We ran HSE06 hybrid DFT on the S vacancy in Ba₂P₂S₆ in P2₁/c (site 4e at 0.31 0.53 0.25) and found that its (+2/+1) level relative to the valence band maximum is 0.33 eV, its (+2/+1) level's depth below the conduction band minimum is 3.96 eV, its (+1/0) level relative to the valence band maximum is 0.78 eV and its donor ionization energy (+1/0) is 3.52 eV.